Simulation summary

Crystal & Space group & System & Theory & Binding energy of the lowest zero-momentum exciton [eV] & Index of refraction at 589 nm (excitons included) \\
\hline
Sr₂Cu₂MgO₂Se₂ & I4/mmm, no. 139 & at 16 GPa & HSE06+BSE & 0.299 & 2.651 \\